Simulation summary

* CsRbPtTe<sub>2</sub> (Imm2): r²SCAN+rVV10 avg. Bader vol. (Cs) 37.5 Å^3, avg. Bader vol. (Rb) 30.4 Å^3, avg. Bader vol. (Pt) 28.8 Å^3, avg. Bader vol. (Te) 41.8 Å^3
* K<sub>3</sub>BaI<sub>4</sub> (P6<sub>3</sub>/mmc): HSE06 maximum magnitude of the atomic-sphere moment μ(Ba) 0.23 μB
* CaTi<sub>3</sub>Bi<sub>4</sub> (Fmmm): r²SCAN elastic modulus c<sub>11</sub> 128 GPa, elastic modulus c<sub>12</sub> 31.9 GPa, elastic modulus c<sub>13</sub> 29.4 GPa, elastic modulus c<sub>22</sub> 124 GPa, elastic modulus c<sub>23</sub> 39.4 GPa, elastic modulus c<sub>33</sub> 101 GPa
* BaNi<sub>3</sub> (R-3m), +3% (0001) biaxial strain: MACE-MPA-0 (machine-learned potential) total energy per atom referenced to zero strain 23.05 meV atom⁻¹, mean biaxial stress (tension positive) 5.775 GPa
* TaRu<sub>4</sub>Au (F-43m), in the unit cell of TaFe<sub>4</sub>Au: r²SCAN B<sub>0</sub> 466 GPa
* C<sub>10</sub>H<sub>16</sub>Cl<sub>2</sub>N<sub>4</sub> (C2/c): r²SCAN+rVV10 average volume per atom 9.5 Å³/atom
* Ba<sub>5</sub>Ti<sub>4</sub>TaO<sub>15</sub> (Cmmm): HSE06 maximum magnitude of the atomic-sphere moment μ(Ti) 0.27 μB
* MoOF<sub>3</sub> (molybdenum oxytrifluoride) (Cm): r²SCAN+U+rVV10 shifted to the HSE06 gap computed absorption onset energy minus bandgap 0.35 eV, ideal solar cell efficiency η (thickness L = 0.5 μm, direct absorption) 20.1 %